Q: What does r2SCAN+rVV10 give for Im-3m Mo(100) deposited on Pmc2_1 AlInN2(010) [wurtzite (10-10)]?
A: The shortest interatomic distance across the interface is 2.03 Å and the interface dipole Δ is -0.228 eV.

Q: What does r2SCAN+rVV10 give for Pm-3m HoHg(100) deposited on P6_3mc CdSe(11-20)?
A: The shortest interatomic distance across the interface is 2.84 Å and the interface dipole Δ is -1.02 eV.

Task: estimate the r2SCAN+rVV10 result for Pmmn Ag3Sn(100) on 4H SiC(10-10).
Answer: shortest interatomic distance across the interface 2.18 Å and interface dipole Δ -0.76 eV

Task: estimate the r2SCAN+rVV10 result for I41md NbAs(001) on I4/mcm W5Si3(100).
Answer: shortest interatomic distance across the interface 2.60 Å

Task: estimate the r2SCAN+rVV10 result for Fm-3m YB12(110) deposited on Fm-3m LiI(110).
Answer: shortest interatomic distance across the interface 2.17 Å and interface dipole Δ -0.68 eV

Q: What does r2SCAN+rVV10 give for Fm-3m Co(100) deposited on I-42d CuAlSe2(103)?
A: The shortest interatomic distance across the interface is 2.35 Å and the interface dipole Δ is -0.45 eV.

Task: estimate the r2SCAN+rVV10 result for Pm-3m TiTc(100) deposited on P4_2/mmc PtS(101).
Answer: shortest interatomic distance across the interface 2.23 Å and interface dipole Δ -1.19 eV

Task: estimate the r2SCAN+rVV10 result for Fd-3m TiW(110) [bcc (110)] deposited on F-43m BP(110).
Answer: shortest interatomic distance across the interface 2.25 Å and interface dipole Δ -0.45 eV

Q: What does r2SCAN+rVV10 give for P6_3/mmc Ti2GaN(0001) deposited on 4H SiC(10-10)?
A: The shortest interatomic distance across the interface is 2.08 Å and the interface dipole Δ is 0.22 eV.

Q: What does r2SCAN+rVV10 give for P-43m Cu3TaS4(110) deposited on Pbcn CaNb2O6(010)?
A: The shortest interatomic distance across the interface is 1.91 Å.

Task: estimate the r2SCAN+rVV10 result for P6/mmm YSi2(10-10) deposited on I-42d AgGaS2(110), coincidence cell 3.
Answer: shortest interatomic distance across the interface 2.18 Å and interface dipole Δ -0.545 eV

Q: What does r2SCAN+rVV10 give for Fm-3m Cu(111) on Pm-3m Ca3PN(110)?
A: The shortest interatomic distance across the interface is 2.69 Å and the interface dipole Δ is 2.65 eV.

Task: estimate the r2SCAN+rVV10 result for Fm-3m ZrN(100) deposited on F-43m AlAs(110).
Answer: shortest interatomic distance across the interface 2.76 Å and interface dipole Δ -2.48 eV

Q: What does r2SCAN+rVV10 give for P6_3/mmc RhTe(10-11) deposited on R-3m MgCN2(11-20)?
A: The shortest interatomic distance across the interface is 2.18 Å and the interface dipole Δ is 0.60 eV.

Q: What does r2SCAN+rVV10 give for F-43m AlSb(110) deposited on Cc Ga2S3(010)?
A: The shortest interatomic distance across the interface is 2.27 Å.

Q: What does r2SCAN+rVV10 give for R-3m Bi(0001) on P4/nmm Bi2OS2(001)?
A: The shortest interatomic distance across the interface is 3.57 Å.

Q: What does r2SCAN+rVV10 give for Fm-3m Al(100) deposited on Cmc2_1 Mg2PN3(100)?
A: The shortest interatomic distance across the interface is 1.94 Å and the interface dipole Δ is 2.44 eV.

Task: estimate the r2SCAN+rVV10 result for Pm-3m TbMg(100) deposited on Fm-3m GeTe(100).
Answer: shortest interatomic distance across the interface 2.65 Å and interface dipole Δ -1.48 eV

Q: What does r2SCAN+rVV10 give for Im-3m Na(111) on Fm-3m CdF2(111)?
A: The shortest interatomic distance across the interface is 2.15 Å and the interface dipole Δ is -1.58 eV.

Q: What does r2SCAN+rVV10 give for P2_1/c MoO2(10-1) deposited on C2/m Ca3V2O8(100)?
A: The shortest interatomic distance across the interface is 1.93 Å and the interface dipole Δ is 0.578 eV.

Task: estimate the r2SCAN+rVV10 result for Cmcm LaRh(111) deposited on Fm-3m CaO(100).
Answer: shortest interatomic distance across the interface 2.27 Å and interface dipole Δ 1.57 eV

Q: What does r2SCAN+rVV10 give for Cmcm CaAg(001) deposited on Pmc2_1 AlInN2(100) [wurtzite (11-20)]?
A: The shortest interatomic distance across the interface is 2.19 Å and the interface dipole Δ is -1.20 eV.

Task: estimate the r2SCAN+rVV10 result for Pm-3m LaCd(110) on F-43m CuCl(110).
Answer: shortest interatomic distance across the interface 2.67 Å and interface dipole Δ -0.83 eV

Q: What does r2SCAN+rVV10 give for I41md TaP(101) on Pm-3m RbCaF3(100)?
A: The shortest interatomic distance across the interface is 2.10 Å and the interface dipole Δ is 2.63 eV.